Simulation summary

- HgZnPo2 (I-42d): r²SCAN+rVV10 magnetization M 0.00 μB per atom